Calculations on C3HAg2N3O3 (C2/c) with r2SCAN+rVV10 yield a B_0 of 55 GPa.

With HISS, we obtain for Ba3SrAsBiO (Imm2) a longitudinal wave speed c_L in a polycrystal of 3.522 km s⁻¹, a v_t (polycrystal) of 2.038 km s⁻¹ and a θ_D from elastic constants of 208.4 K.

Calculations on BaAg2SiSe2S2 (C2) with r2SCAN+rVV10 yield a calculated E_gap of 1.0 eV.

With r2SCAN+rVV10, we obtain for tetradymite (Bi14Te13S8) an upper limit of the phonon spectrum of 235 cm-1.

With DFT (r2SCAN), we obtain for the V_Si–H_i pair in 4H-SiC (remark: v_Si–H_i can rearrange into a lower defect; v_Si can rearrange into a lower defect) a binding energy of the complex for V_Si⁻ + H_i⁺ → (V_Si-H_i)⁰ (positive = bound) of 3.88 eV, a binding energy of the complex for V_Si⁰ + H_i⁻ → (V_Si-H_i)⁻ (positive = bound) of 4.62 eV, a binding energy of the complex for V_Si⁻ + H_i⁻ → (V_Si-H_i)²⁻ (positive = bound) of 3.63 eV and a binding energy of the complex for V_Si²⁻ + H_i⁻ → (V_Si-H_i)³⁻ (positive = bound) of 3.39 eV.

With DFT (r2SCAN), we obtain for UCr2Si2 (I4/mmm) a DOS at the Fermi level of 0.82 per eV per atom.

With DFT (r2SCAN), we obtain for TaV2Pt8 (C2/m) a V/N of 15 Å3/atom.

Calculations on Mg2Pt3CuSi4 (P-4m2) with DFT (r2SCAN) yield an unscreened plasma frequency of 5.55 eV, a square root of the mean-square Fermi velocity of 6.66 ×10⁵ m/s, an electrical resistivity times electron MFP of 11.2 ×10⁻¹⁶ Ω m², a minimum unscreened plasma frequency of 5.32 eV, a maximum Drude plasma frequency of 5.66 eV and a ρ_0λ along the best axis of 10.4 ×10⁻¹⁶ Ω m².

Calculations on La3Ag4Ga2 (C2/m) with DFT (r2SCAN) yield an energy width ΔE of the hyperbolic window of 0.00 eV and an absorptive part ε_2 of the interband dielectric function averaged from 800 to 2500 nm of 39.

With r2SCAN+rVV10, we obtain for non-crystalline HfTaOx (Hf:Ta = 69:31) (remark: a learned potential made the glass; this method failed its lab check; its conductivities tend to be low) a vibrational thermal conductivity at 600 K in the Allen–Feldman model of 0.977 W/(m·K).

Calculations on CaMg2Ag2Sn2 (01-12) (R-3m) (outermost layer a half layer of Ca, subsurface Ag) with DFT (r2SCAN) yield an E_vac − E_F of 3.3 eV.

Calculations on HoAgSn (P63mc) with DFT (r2SCAN) (remark: metallic, and in good metals electrons carry most of the heat) yield a B/G of 1.74, a v_l of 3.91 km s⁻¹, a shear sound velocity of 2.23 km s⁻¹, a mean sound velocity v_m of 2.48 km s⁻¹, a Debye temperature of 258 K and a minimal lattice thermal conductivity (k_min) of 0.57 W/(m·K).

With r2SCAN+rVV10 shifted to the HSE06 gap, we obtain for C4H16N2O8S2Zn (C2/m) a lowest photon energy with direct absorption coefficient α_dir ≥ 1 μm⁻¹ of 7.28 eV, a calculated blueshift of the absorption onset from the bandgap of 0.45 eV, a lowest photon energy with direct absorption coefficient α_dir ≥ 10 μm⁻¹ of 8.56 eV, a direct optical absorption coefficient α at λ = 589 nm of 0.00 per μm and a maximum theoretical PV efficiency for a 0.5-micrometer-thick absorber (direct absorption only) of 0.0 %.

Calculations on RbPaOSe2 (P21/m) with r2SCAN+rVV10 yield a zz component of the Rb electric-field-gradient tensor in its principal axis system of 3.08 ×10²¹ V/m², an EFG asymmetry (Rb) of 0.06, an absolute value of eQV_zz/h at the rubidium nucleus of 9.93 MHz, a highest-frequency Rb NQR line of 4.97 MHz, a zz component of the Pa electric-field-gradient tensor in its principal axis system of 10.6 ×10²¹ V/m² and an EFG asymmetry (Pa) of 0.98.

Calculations on SrCo2(AsO4)2 (R-3) (at 300 K) with r2SCAN+U yield a frequency at which the normalised accumulated lattice thermal conductivity reaches 50% of 135 cm-1 and a frequency at which the normalised accumulated lattice thermal conductivity reaches 90% of 377 cm-1.

With r2SCAN + spin-orbit coupling, we obtain for TbPdAs (Pnma) (remark: The undoped crystal's own electrons and holes change the coefficient by 10 μV/K or more up to 10¹⁹ per cm³ at 300 K, up to 10²⁰ at 600 K and up to 10²⁰ at 900 K, and the second set's often at heavier doping and lower temperature too. Those values, of which some even have their sign reversed, hang on the overlap, and on giving electrons and holes the same relaxation time. r2SCAN can close a real gap. In the DFT code and without spin-orbit coupling, HSE06 gives these bands no gap) a relaxation-time-normalized electrical conductivity of the undoped crystal parallel to the a axis at room temperature of 1.1 ×10¹⁸ per Ω m s, a relaxation-time-normalized electrical conductivity of the undoped crystal parallel to the a axis at 600 K of 2.6 ×10¹⁸ per Ω m s, a relaxation-time-normalized electrical conductivity of the undoped crystal parallel to the a axis at 900 K of 4.5 ×10¹⁸ per Ω m s, a relaxation-time-normalized electrical conductivity of the undoped crystal parallel to the b axis at room temperature of 5.7 ×10¹⁸ per Ω m s, a relaxation-time-normalized electrical conductivity of the undoped crystal parallel to the b axis at 600 K of 13 ×10¹⁸ per Ω m s and a relaxation-time-normalized electrical conductivity of the undoped crystal parallel to the b axis at 900 K of 21 ×10¹⁸ per Ω m s.

Calculations on ScPtSn (P-62c) with DFT (r2SCAN) yield a mean Bader atomic volume of scandium of 11.2 Å3, a mean Bader atomic volume of platinum of 26.0 Å3 and a mean Bader atomic volume of tin of 21.2 Å3.

Calculations on Mg2Ga2S5 (P-3m1) with r2SCAN+rVV10 yield a B_0 of 47 GPa.

Calculations on CsRbCa2As2 (P4mm) with r2SCAN+rVV10 yield an E above hull of 4 meV/atom, a cohesive energy of the solid of 3.09 eV atom⁻¹ and a mass density of 3.51 g cm⁻³.

Calculations on Sc4RuPt2 (R-3m) with DFT (r2SCAN) yield a partial DOS of Sc 3d states at E_F per eV and Sc atom of 0.47, a partial DOS of Ru 4d states at E_F per eV and Ru atom of 0.17 and a partial DOS of Pt 5d states at E_F per eV and Pt atom of 0.062.

Calculations on conduction-band electrons in MgTe (F-43m) with PBEsol on HSE06 bands + spin-orbit coupling yield a drift mobility at room temperature of 460 cm²/(V s), a density-of-states-weighted mobility at room temperature of 36 cm²/(V s), a diffusivity D (T = 300 K) of 12 cm²/s, a carrier momentum relaxation time τ_m at room temperature of 50 fs, an acoustic-phonon resistivity share ρ_ac/ρ to the nearest 5% of 5 and a conductivity effective mass m*_c at room temperature of 0.19 mₑ.

With r2SCAN+rVV10, we obtain for a cubic ZnS(111)A/trigonal La2O3(0001) junction a work of interfacial separation of 1.25 J m⁻², a shortest film–substrate distance of 2.03 Å and a potential step due to the interface dipole of 1.07 eV.

With r2SCAN+U+rVV10, we obtain for Cu2AuCl6 (C2/c) a maximum ρλ over the transport axes of 126 ×10⁻¹⁶ Ω m² and a transport spin polarisation of -100 %.

Calculations on CaZn2WO6 (R3) with DFT (r2SCAN) yield a lowest Γ-point phonon frequency excluding acoustic modes (imaginary reported as negative) of 79.54 cm-1, an ε_∞ (isotropic average) of 4.494, a mean long-wavelength refractive index of 2.120 and a birefringence (n_e − n_o) of -0.046.